First-principles data

- NiGa3 (space group Pnma): r²SCAN unit cell volume 234.6 Å³, number of atoms in the cell 16
- AgSbF6 (space group R-3, rhombohedral): HISS unit cell volume (hexagonal axes, Z = 3) 471.3 Å³, volume per atom 19.64 Å³
- MnVOF3 (space group Pc, monoclinic): r2SCAN+rVV10 unit cell volume 139.6 Å³, number of atoms in the cell 12
- GaCr14Te28 (space group P-3, trigonal): r2SCAN+rVV10 unit cell volume (43 atoms) 1118 Å³, volume per atom 26.00 Å³
- Ba2Al2P2O (space group I4/mmm): BLYP unit cell volume (Z = 2) 354.3 Å³
- Mg2Ir (space group Cmcm, orthorhombic): r²SCAN unit cell volume (12 atoms) 192.6 Å³
- Al8N4AsP3 (space group Cm): r²SCAN unit cell volume 474.2 Å³, number of formula units Z 2
- Gd3MgCd12 (space group P-6m2, hexagonal): GGA-PBEsol unit cell volume (Z = 1) 359.8 Å³, volume per atom 22.49 Å³
- Ba2ZnV2O8 (space group P2_1/c, monoclinic): revTPSS unit cell volume 794.0 Å³, number of atoms in the cell 52
- PtS2 (space group P63/mmc): optB88-vdW unit cell volume (6 atoms) 113.0 Å³, volume per atom 18.83 Å³
- Al5P2As2Sb (space group R3m, rhombohedral): GFN1-xTB (tight binding) unit cell volume (hexagonal axes) 664.4 Å³, number of formula units Z 3
- C10H6Cl2N4 (space group P-1, triclinic): r2SCAN+D3(BJ) unit cell volume 503.5 Å³, number of formula units Z 2
- SiGeO4 (space group I-4): PET-OMAD-S+D3(BJ) (machine-learned potential) unit cell volume (12 atoms) 177.6 Å³, volume per atom 14.80 Å³
- Zr2RuPd2Pb2 (space group I4/mmm): r²SCAN unit cell volume (Z = 2) 292.3 Å³
- CsCuF5 (space group Immm): PET-MAD-S 1.6 (machine-learned potential) unit cell volume 226.0 Å³, number of atoms in the cell 14, volume per atom 16.14 Å³
- TiNbZn2 (space group P4/mmm): GGA-PBEsol unit cell volume 60.44 Å³, number of formula units Z 1
- NdOCl (space group P4/nmm): r2SCAN+rVV10 unit cell volume (6 atoms) 110.0 Å³, volume per atom 18.34 Å³
- Ba2ZnBiSb (space group Cmc2_1, orthorhombic): PET-OMat-S (machine-learned potential) unit cell volume (20 atoms) 768.9 Å³, volume per atom 38.44 Å³
- HgSiNBi (space group P3m1, trigonal): GGA-PBE unit cell volume 95.04 Å³, number of formula units Z 1
- Mg3Pd4Bi (space group R-3m, rhombohedral): GGA-PBEsol unit cell volume (hexagonal axes, 24 atoms) 402.5 Å³, volume per atom 16.77 Å³
- KCaZrTaO6 (space group F-43m): GGA-PBEsol unit cell volume 531.2 Å³, number of atoms in the cell 40, volume per atom 13.28 Å³
- Cu4GaAsO8 (space group I-4m2, tetragonal): GGA-PBEsol unit cell volume (28 atoms) 307.2 Å³, volume per atom 10.97 Å³
- CoNiAgCu (space group Pmm2, orthorhombic): EAM (force field) unit cell volume 52.29 Å³, number of formula units Z 1
- SrCaCu2 (space group Fm-3m): DFT-LDA unit cell volume (16 atoms) 353.7 Å³